DFT (r2SCAN) gives intermetallic LaGa2 in P6/mmm, No. 191 (cell parameters taken from CaGa2) (remark: doubtful: it relaxed to a cell whose proportions differ from the given one's by over 8%) a N(E) within ~0.2 eV of E_F of 0.460 states/eV per atom and a mean carrier speed at the Fermi energy of 5.161 10⁵ m/s.

DFT-PBEsol gives Hf3ZrC2 (hafnium zirconium carbide) in Pm, No. 6 (uniaxial strain ε = -2% along [010]) a N(E) within ~0.2 eV of E_F of 0.490 states/eV per atom, an energy relative to the unstrained structure of 5.746 meV atom⁻¹ and an axial stress under uniaxial loading (tensile positive) of -5.632 GPa.

hybrid DFT (HSE06) gives AgTeS2 in Pmn21 (at 1 GPa) a N(E) within ~0.2 eV of E_F of 0.114 states/eV per atom.

DFT (LDA) gives Ir7Ga3 in C2/m a N(E) within ~0.2 eV of E_F of 1.019 states/eV per atom.

DFT (r2SCAN) gives intermetallic PtAg3 in I4/mmm, No. 139 (cell parameters taken from PtZn3) a N(E) within ~0.2 eV of E_F of 0.256 states/eV per atom, a mean carrier speed at the Fermi energy of 10.23 10⁵ m/s, a Voigt–Reuss–Hill shear modulus of 71.33 GPa, a Hill Young's modulus E_H of 199.8 GPa, a C11 of 388.4 GPa and a C12 of 357.0 GPa.

hybrid DFT (HSE06) gives intermetallic Co6AgAl2 in Fmmm, No. 69 (remark: doubtful: it relaxed to a cell whose proportions differ from the given one's by over 8%) a N(E) within ~0.2 eV of E_F of 0.169 states/eV per atom, a spin polarization P close to the Fermi level of 44.42 % and a largest on-site spin moment of 2.165 μB.

DFT-PBEsol gives intermetallic HfZrPt2Pd4 in P4/mmm, No. 123 ((110) plane strained biaxially by -0.8%) (remark: doubtful: the average over energy may be far from the value at the Fermi level itself, and can even change the other way) a N(E) within ~0.2 eV of E_F of 0.238 states/eV per atom.

DFT-PBEsol predicts that Ta4AuC2S in P-6m2, No. 187 has a N(E) within ~0.2 eV of E_F of 0.333 states/eV per atom, a Voigt–Reuss–Hill shear modulus of 109.8 GPa, a Hill Young's modulus E_H of 285.2 GPa, a C11 of 371.7 GPa, a C12 of 114.5 GPa and a C13 of 203.1 GPa.

r2SCAN+D3(BJ) predicts that sulphur (S) in R-3m, No. 166 (at 1.5 GPa) has a N(E) within ~0.2 eV of E_F of 0.304 states/eV per atom and a mean carrier speed at the Fermi energy of 8.813 10⁵ m/s.

hybrid DFT (HSE06) predicts that Al3B2P4Sb in R3m has a N(E) within ~0.2 eV of E_F of 0.121 states/eV per atom.

HSEsol gives Ti3Ir in Immm a N(E) within ~0.2 eV of E_F of 0.723 states/eV per atom and a mean carrier speed at the Fermi energy of 3.617 10⁵ m/s.

DFT (LDA) predicts that intermetallic SrAg2Al3 in P6/mmm, No. 191 has a N(E) within ~0.2 eV of E_F of 0.292 states/eV per atom.